Calculated properties

formula & space group & case & method & remark & result \\
\hline
hexagonal Zr$_{2}$NbC & P$\bar{6}$m2 & - & optB88-vdW & - & density of states within about 0.2 eV of the Fermi level 1.024 states/eV per atom \\
rock-salt GaTe & Fm$\bar{3}$m & under +4.5% shear between [001] and [110] & DFT-r2SCAN & - & density of states within about 0.2 eV of the Fermi level 0.402 states/eV per atom; mean Fermi velocity 11.09 10⁵ m/s; energy relative to the unstrained cell 3.577 meV/atom; shear stress 1.166 GPa \\
InHf4N4 & I4/m & - & DFT-PBEsol & - & density of states within about 0.2 eV of the Fermi level 0.339 states/eV per atom; elastic constant C11 214.8 GPa; elastic constant C12 198.8 GPa; elastic constant C13 82.89 GPa; elastic constant C33 516.8 GPa; elastic constant C44 83.34 GPa \\
CaZnPb & - & thin (10$\bar{1}$0)-oriented layer, ~12 Å thick, outermost Zn replaced by In & DFT-HSE06 & - & density of states within about 0.2 eV of the Fermi level 0.415 states/eV per atom \\
trigonal Ta$_{5}$W$_{4}$ & P$\bar{3}$m1 & with the lattice vectors of Cr$_{5}$W$_{4}$ & DFT-r2SCAN & - & density of states within about 0.2 eV of the Fermi level 0.444 states/eV per atom \\
trigonal LaAlSi$_{2}$ & P$\bar{3}$m1 & - & DFT-HSE06 & - & density of states within about 0.2 eV of the Fermi level 0.267 states/eV per atom \\
tetragonal LaNiGe & P4/nmm & with the lattice vectors of LaRuGe & DFT-r2SCAN & - & density of states within about 0.2 eV of the Fermi level 0.728 states/eV per atom; Drude plasma energy (mean over directions) 2.733 eV; Drude plasma energy (in the basal plane) 3.069 eV; Drude plasma energy (along c) 1.890 eV; resistivity times mean free path, ρλ (mean over directions) 21.42 10⁻¹⁶ Ω m²; resistivity times mean free path, ρλ (in the basal plane) 17.25 10⁻¹⁶ Ω m² \\
hexagonal ZrNiCuAl & P$\bar{6}$m2 & - & DFT-r2SCAN & - & density of states within about 0.2 eV of the Fermi level 0.573 states/eV per atom; energy relative to the F-43m structure 3.78 meV/atom \\
tetragonal PtNiGeSi & P4mm & - & DFT (LDA) & - & density of states within about 0.2 eV of the Fermi level 0.246 states/eV per atom; mean Fermi velocity 6.084 10⁵ m/s \\
cubic MgErCu$_{2}$ & Fm$\bar{3}$m & - & PBEsol+U+SOC & not the ground state & density of states within about 0.2 eV of the Fermi level 0.718 states/eV per atom; largest spin moment on one atom 2.901 μB; largest orbital moment on one atom, in size 4.451 μB \\
monoclinic HfPtSe$_{2}$Te$_{2}$ & Pm & - & DFT-r2SCAN & - & density of states within about 0.2 eV of the Fermi level 0.121 states/eV per atom \\
tetragonal SrPtAgGa$_{2}$ & P4/nmm & - & HSE12s & - & density of states within about 0.2 eV of the Fermi level 0.459 states/eV per atom \\
marcasite-type NiSe$_{2}$ & Pnnm & (100) slab, t$_{film}$ = 4.8 Å & DFT-r2SCAN & - & density of states within about 0.2 eV of the Fermi level 0.913 states/eV per atom \\
orthorhombic ScAu$_{4}$In & Cmmm & with the lattice vectors of YAu$_{4}$In & WC & - & density of states within about 0.2 eV of the Fermi level 0.368 states/eV per atom \\
orthorhombic Rh$_{6}$NiAl$_{5}$ & Cmmm & (010) slab, t$_{film}$ = 18.8 Å & N12 & - & density of states within about 0.2 eV of the Fermi level 0.693 states/eV per atom; spin polarisation near the Fermi level -29.51 %; largest spin moment on one atom 0.481 μB \\
tetragonal InP & I4/m & external pressure of 2 GPa & optB86b-vdW & doubtful & density of states within about 0.2 eV of the Fermi level 0.386 states/eV per atom \\
tetragonal AsTe & I4/mmm & - & DFT-r2SCAN & - & density of states within about 0.2 eV of the Fermi level 0.345 states/eV per atom; mean Fermi velocity 12.42 10⁵ m/s \\
monoclinic ordered Hf$_{0.5}$Ti$_{0.5}$S$_{0.5}$SeTe$_{0.5}$ & Pm & under +6.75% shear between [001] and [010] & MS2 & doubtful: the cells may differ in a second way, such as a distortion that only some of them made, so their differences needn't come from the stated change & density of states within about 0.2 eV of the Fermi level 0.091 states/eV per atom \\
hexagonal ZrTiC & P$\bar{6}$2m & - & DFT-r2SCAN & - & density of states within about 0.2 eV of the Fermi level 0.570 states/eV per atom \\
rhombohedral Nb$_{2}$VN$_{3}$ & R32 & uniaxial strain ε = +0.8% along [1$\bar{1}$00] & DFT-r2SCAN & - & density of states within about 0.2 eV of the Fermi level 0.105 states/eV per atom; energy relative to the unstrained cell 0.863 meV/atom; uniaxial stress, positive in tension 3.737 GPa \\
monoclinic Y$_{4}$PAsBiSb & P2/m & - & DFT-r2SCAN & - & density of states within about 0.2 eV of the Fermi level 0.123 states/eV per atom \\
Ca2Cu3 & Immm & - & DFT-PBEsol & - & density of states within about 0.2 eV of the Fermi level 0.504 states/eV per atom; shear modulus (Hill average) 24.80 GPa; Young's modulus (Hill average) 65.13 GPa; Drude plasma energy (mean over directions) 4.537 eV; resistivity times mean free path, ρλ (mean over directions) 14.66 10⁻¹⁶ Ω m²; Poisson's ratio (Hill average) 0.313 \\
trigonal PtCoNi & P3m1 & - & PBEsol+SOC & - & density of states within about 0.2 eV of the Fermi level 1.110 states/eV per atom; largest spin moment on one atom 1.848 μB; largest orbital moment on one atom, in size 0.095 μB \\
BaSrRhO3 & C2/m & (100) surface, 6.5 Å film & DFT-r2SCAN & - & density of states within about 0.2 eV of the Fermi level 0.384 states/eV per atom \\
orthorhombic BaSrCuP$_{2}$ & Cmc2$_{1}$ & (001) plane strained biaxially by +2% & revTPSS & - & density of states within about 0.2 eV of the Fermi level 0.609 states/eV per atom \\
Au2Sn & I4/mmm & (001) surface, 12.7 Å film & DFT-HSE06 & - & density of states within about 0.2 eV of the Fermi level 0.304 states/eV per atom \\
tetragonal Sc$_{5}$Ag$_{4}$In & P4/mmm & - & r2SCAN-L & - & density of states within about 0.2 eV of the Fermi level 0.824 states/eV per atom \\
Pd & Fm-3m & - & WC & - & density of states within about 0.2 eV of the Fermi level 2.226 states/eV per atom; mean Fermi velocity 2.961 10⁵ m/s \\
tetragonal CdSn$_{4}$Te$_{5}$ & I4/mmm & (110) slab, t$_{film}$ = 9.4 Å & BEEF-vdW & - & density of states within about 0.2 eV of the Fermi level 0.051 states/eV per atom \\
Nb6CN2 & - & (10-10) film, about 9 Å thick (on the ordered crystal's own axes), with Ti for the outermost Nb & optPBE-vdW & - & density of states within about 0.2 eV of the Fermi level 0.555 states/eV per atom \\
tetragonal Mo$_{3}$Pt$_{5}$ & P4/mmm & - & r2SCAN+rVV10 & - & density of states within about 0.2 eV of the Fermi level 0.688 states/eV per atom \\
monoclinic ordered Si$_{0.5}$Ge$_{0.125}$Sn$_{0.375}$ & P2 & - & r2SCAN+SOC & - & density of states within about 0.2 eV of the Fermi level 0.015 states/eV per atom \\